Computed values

HfSSe3W in P3m1, trigonal by rVV10 => elastic constant C33 51.71 GPa, elastic constant C44 8.21 GPa, Poisson's ratio (Hill average) 0.291
MgO6Sc2Si in R3, rhombohedral by GW (G0W0@HSE06) => theoretical smallest direct gap 7.984 eV
Br3Cs2K in P-3m1, trigonal by r2SCAN+rVV10 => field gradient Vzz (Cs) -3.20 ×10²¹ V/m², field gradient's asymmetry (Cs) 0.00, quadrupole coupling size (Cs) 0.266 MHz, highest NQR line (Cs) 0.057 MHz, field gradient Vzz (K) 0.79 ×10²¹ V/m², field gradient's asymmetry (K) 0.00
Mo2NaO8Tm in P4/nnc, tetragonal, (201) surface by r²SCAN => surface energy 0.46 J/m²
Au2KTe2Tl in P-3m1, trigonal, (11-20) surface, t_film = 7.0 Å by r²SCAN => surface electron affinity 3.35 eV
AgF6PSe3 in C2/m, monoclinic, CB electrons by r2SCAN+SOC => Seebeck coefficient at 600 K (doping 1e+18 per cm³) -690 μV/K, Seebeck coefficient at 600 K (doping 1e+19 per cm³) -491 μV/K, Seebeck coefficient at 600 K (doping 1e+20 per cm³) -294 μV/K, Seebeck coefficient at 600 K (doping 1e+21 per cm³) -106 μV/K
BrLa3N2 in P63/mmc, hexagonal by r²SCAN => permittivity at 633 nm (ε1) -0.61, permittivity at 633 nm (ε2) 2.4
CaIn2O6Sn in R3, rhombohedral, temp. 300 K by r²SCAN => frequency below which heat is carried (50%) 60 cm-1, frequency below which heat is carried (90%) 138 cm-1
SrAl4O7 in C2/c by r²SCAN => formation energy -3.32 eV per atom
F6LiRb2Y in Fm-3m, cubic by r²SCAN => r2SCAN gap without the coupling 8.10 eV
monoclinic silver carbonate by r²SCAN => electron effective mass 0.73 electron masses
BaCuSn3 in I4mm, tetragonal by SevenNet-l3i5 (machine-learned potential) => shear modulus (Hill average) 9.46 GPa, Young's modulus (Hill average) 26.44 GPa, elastic constant C11 51.02 GPa, elastic constant C12 36.73 GPa, elastic constant C13 37.36 GPa, elastic constant C33 63.02 GPa
Cr3FeO24P6 in P1, triclinic by HSE => theoretical band gap 0.27 eV
Cl5Fr2OW in I4mm, tetragonal, sulfur replacing oxygen, 1 out of 4 by LDA => density of states within about 0.4 eV of the Fermi level 0.364 states/eV per atom
cotunnite-type PbBr2 in Pnma, (100) surface, ending in Br over Br and Pb, from the bulk band edges by HSE => surface ionization energy 7.72 eV
AtCl6Cs in R-3m, rhombohedral by r2SCAN+rVV10 shifted to the HSE06 gap => refractive index at 589 nm (across c) 2.22, refractive index at 589 nm (along c) 2.31
Ba(ClO3)2·H2O in C2/c, monoclinic, vacancy on the hydrogen sublattice, in equilibrium with the competing phases the host would decompose into by r2SCAN with HSE06 band edges => formation energy with Fermi level at valence band top (charge +1) 0.21 eV, formation energy with Fermi level at valence band top (charge 0) 1.56 eV, formation energy with Fermi level at valence band top (charge -1) 4.58 eV
C4H18Ca2Cl4O8 in P21/c, monoclinic by r2SCAN+rVV10 shifted to the HSE06 gap => refractive index at 589 nm (at 24° from c) 1.58, refractive index at 589 nm (along b) 1.61, refractive index at 589 nm (at 20° from a) 1.62
Ag6O8Te in R-3, rhombohedral by r²SCAN => mean Bader basin volume (Ag) 17.8 Å³, mean Bader basin volume (Te) 8.8 Å³, mean Bader basin volume (O) 11.6 Å³
AgCaGa2Zn2 in P-3m1, trigonal by r²SCAN => bulk modulus 64 GPa
MnPt5Ti4 in Pmmm, orthorhombic by r²SCAN => states at the Fermi level 0.59 per eV per atom
Ta3Ti in C2/m, monoclinic by r²SCAN => formation energy 0.03 eV per atom
As4Co3La2Ru in P-4m2, tetragonal by r²SCAN => bulk modulus 133 GPa
calcium magnesium nitride in P-3m1, trigonal by HSE => volume 13.0 Å³ per atom
ErMoNaO8W in I-4, tetragonal by r²SCAN => mean Bader basin volume (Na) 7.8 Å³, mean Bader basin volume (Er) 12.4 Å³, mean Bader basin volume (W) 9.9 Å³, mean Bader basin volume (Mo) 9.5 Å³, mean Bader basin volume (O) 13.6 Å³
Br8CsH2Pa in P-1, triclinic by HSE => theoretical band gap 3.44 eV
PaPuVO6 in P-31c by r²SCAN => magnetisation 0.57 T
Br3H4InN in P-1, triclinic by r2SCAN+rVV10 => mean Bader charge (N) -1.15 e, mean Bader charge (H) 0.49 e, mean Bader charge (In) 1.12 e, mean Bader charge (Br) -0.64 e
AgLaSc2 in P4mm, tetragonal by r²SCAN => log moment slope with log volume -0.15, hydrostatic bulk modulus 52.6 GPa
Ca2LaNi6Zn9 in P6/mmm by r²SCAN => absorption of a small sphere in water (400 to 700 nm) 20 μm²/μm³, absorption of a small sphere in water (700 to 1350 nm) 5.7 μm²/μm³
C4H6N8O4 in Fdd2, orthorhombic by r2SCAN+rVV10 => hole mass (along c) 1.6 m_e
GaMnPt6 in P4/mmm, tetragonal by r²SCAN => permittivity at 633 nm (ε1) 0.15, permittivity at 633 nm (ε2) 27